1. NaV2O4 (space group C2/c): SCAN spin moment per V atom 1.14 μ_B